Calculated properties

With MS2, we obtain for wurtzite CdS in P6_3mc, #186 a unit cell volume (4 atoms) of 101.1 Å³ and a volume per atom of 25.28 Å³.

With PET-OMAD-S (machine-learned potential), we obtain for ilmenite-type LiNbO3 in R-3, #148 a unit cell volume (hexagonal axes) of 330.8 Å³ and a number of formula units Z of 6.